DFT results

Ca2IrNiO6 [C2/m, #12] by r²SCAN+U shifted to the HSE06 gap -> refractive index at 589 nm (at 24° from a) 3.23, refractive index at 589 nm (along b) 3.38, refractive index at 589 nm (at 59° from c) 3.76
NiRhSn2Sr [P4/nmm, #129] by r²SCAN -> calculated band gap 0.00 eV
Ca3Pd4Sn4 [I-43m, #217] by r²SCAN -> unscreened plasma energy of free electrons 3.41 eV, lowest plasmon 11.45 eV, plasmonic quality −ε1/ε2 at 633 nm 0.30, sunlight absorbed by an opaque piece 44 %, daylight through a 10 nm film 35 %, mean interband ε2 from 800 to 2500 nm 26
As2Bi [C2/m, #12] by r²SCAN+rVV10 -> exfoliation energy 30.9 meV/Å², exfoliation energy 151 meV/atom, layer ionisation energy 4.02 eV
Ti5TaIr6 [Immm] by r²SCAN -> interband ε2 (3 eV) 25, interband ε2 (5 eV) 15
AsLiNa2Se4 [I-4, #82] by r²SCAN -> lowest optical phonon at the zone centre (negative if imaginary) 39.03 cm⁻¹
ordered Ba0.5Sr0.5Cu2 [Immm, #71] by PET-OMat-S (machine-learned potential) -> bulk modulus 42 GPa
Ga3NiPt4Sr2 [P-4m2, #115] by r²SCAN -> site moments (Ni) 0.49 μB
AsBi3Ni18S16 [I4/mmm, #139] by r²SCAN -> resistivity times mean free path along worst axis 64.6 ×10⁻¹⁶ Ω m²
C4Fe3O12Pb [C2, #5] by r²SCAN+U -> effective density of valence states at 300 K 6.5e+20 per cm³, distance to the next valence band of its spin 0.10 eV, distance to the valence top of the other spin 0.17 eV
orthorhombic InGaN2(010) [wurtzite (10-10)]/high-temperature BaSiO3(001), fit 2 by r²SCAN+rVV10 with HSE06 band edges -> valence offset (film less substrate) 2.19 eV, conduction offset (film less substrate) -2.68 eV
ordered AlSCl0.5Br0.5 [Cm, #8], -1.2% equibiaxial strain in (010) by r²SCAN+D3(BJ) -> lowest optical phonon at the zone centre (negative if imaginary) 57.47 cm⁻¹
Au6GaSn2 [C2/m] by r²SCAN -> mean Bader charge (Au) -0.40 e, mean Bader charge (Ga) 0.78 e, mean Bader charge (Sn) 0.80 e
BaO6PuSc [P-31c, #163] by r²SCAN -> hole mass (in the ab plane) 4.9 m_e, hole mass (along c) 2.0 m_e
α-lithium orthoborate, Zn on the Li site (Zn_Li), site multiplicity 4, Wyckoff letter e, coordinates 0.22 0.02 0.89 by r²SCAN with HSE06 band edges -> emission width at 300 K (hole capture at charge -1) 0.87 eV
Cl6CsLiMn [P312, #149] by r²SCAN+U+rVV10 -> energy above hull 72 meV/atom, density 2.59 g/cm³
CuGaPPd4 [P4/mmm, #123] by PBEsol -> elastic constant C33 257.1 GPa, elastic constant C44 54.47 GPa, Poisson's ratio (Hill average) 0.355, longitudinal speed of sound in a polycrystal 5.140 km/s, transverse speed of sound in a polycrystal 2.435 km/s, elastic Debye temperature 337.7 K
N3Y4 [R-3m, #166] by optB86b-vdW -> formation energy -1.66 eV/atom
Al4CON2 [I-42m], electrons by HSE06 with spin–orbit coupling -> highest power factor over relaxation time (with a coefficient of at least 100 microvolt per K, 600 K) 7.4 ×10¹⁰ W/(m K² s), highest power factor over relaxation time (with a coefficient of at least 100 microvolt per K, 900 K) 15 ×10¹⁰ W/(m K² s)
Au3Ga7La [R-3c, #167] by r²SCAN -> reflectance (450 nm) 64 %, reflectance (550 nm) 65 %, reflectance (633 nm) 66 %, reflectance (650 nm) 67 %
Cl5CuMnRb [C2/c, #15] by r²SCAN+U+rVV10 -> mean electron effective mass 1.80 m_e
CaLiS3Y [C2/m, #12] by r²SCAN shifted to the HSE06 gap -> refractive index at long wavelengths 2.28, electronic permittivity 5.20, refractive index at 589 nm 2.40, birefringence at long wavelengths 0.040, birefringence at 589 nm 0.047, onset of direct absorption at 1 per μm 3.28 eV
MgPd5 [C2/m, #12] by r²SCAN -> field gradient Vzz (Mg) -0.14 ×10²¹ V/m², field gradient's asymmetry (Mg) 0.00, quadrupole coupling size (Mg) 0.656 MHz, highest NQR line (Mg) 0.197 MHz
C14H14O4 [P21, #4] by r²SCAN+rVV10 -> electron mass (along b) 6.9 m_e, electron mass (along a) 16 m_e, electron mass (normal to the ab plane) 33 m_e
Mg3NpO6 [R-3, #148] by r²SCAN -> distance to the next valence band of its spin 0.61 eV, distance to the valence top of the other spin 0.05 eV
ordered Ba2AuAs0.5P0.5 [P2/m, #10] by r²SCAN+rVV10 -> elastic constant (C44) 25.2 GPa, elastic constant (C55) 22.0 GPa, elastic constant (C66) 16.5 GPa, elastic constant (C15) -12.8 GPa, elastic constant (C25) 9.2 GPa, elastic constant (C35) -1.3 GPa
amorphous Hf68Zr23Al9 oxide by r²SCAN+rVV10 (remark: a learned potential made the glass; this method failed its lab check; its conductivities tend to be low) -> Allen-Feldman thermal conductivity (100 K) 0.396 W/(m K), Allen-Feldman thermal conductivity (150 K) 0.564 W/(m K), Allen-Feldman thermal conductivity (200 K) 0.693 W/(m K), Allen-Feldman thermal conductivity (250 K) 0.788 W/(m K), Allen-Feldman thermal conductivity (400 K) 0.942 W/(m K), Allen-Feldman thermal conductivity (500 K) 0.990 W/(m K)
AgCa4PdPt2 [R-3m, #166] by r²SCAN (remark: metallic, and in good metals electrons carry most of the heat) -> bulk over shear modulus 2.30, longitudinal sound speed 3.76 km/s, transverse sound speed 1.97 km/s, mean sound speed 2.20 km/s, Debye temperature 235 K, minimum lattice thermal conductivity 0.55 W/(m K)
ordered Hf0.2Ti0.8S0.8Se1.2 [P3m1, #156] by HSE06+D3(BJ) -> lowest optical phonon at the zone centre (negative if imaginary) 20.04 cm⁻¹
C8H12Cl6N6O2Sn [P-1, #2] by r²SCAN -> r2SCAN gap without the coupling 3.19 eV
O7Sc3V [C2221, #20] by HSE06 -> calculated least direct gap 3.02 eV, calculated band gap with spin-orbit coupling 2.90 eV
In2SbTi5 [I4/mmm, #139] by r²SCAN -> bulk modulus 117 GPa